Calculated properties

Within RPA@PBEsol, Mo2CoPt (space group I4/mmm) (remark: doubtful: it includes the strain energy of another functional's geometry) is found to have a formation enthalpy of -0.12 eV/atom.
Within DFT (r2SCAN), Nb3Fe8Al (space group P3m1) is found to have a largest local moment of 3.19 Bohr magnetons, a μ_0M of 0.00 T, a magnitude of the spin polarization at the Fermi level of 0.00 % and a min(E_non-FM) − E_FM of -35 meV per magnetic atom.
GdYAgIn (space group F-43m) was studied in DFT (r2SCAN), where its average Bader charge of Gd equals 1.32 e, its average Bader charge of Y equals 1.54 e, its average Bader charge of Ag equals -1.22 e and its average Bader charge of In equals -1.64 e.
Ca3Al2P4 (space group C2/c) was studied in DFT (r2SCAN), where its optical permittivity ε_opt equals 7.69, its phonon contribution to the static permittivity equals 8.88, its optical index n equals 2.77, its refractive index anisotropy (Δn) equals 0.135, its R (below E_g) equals 0.221 and its clamped-ion polarisability equals 33.0 Å³ per formula unit.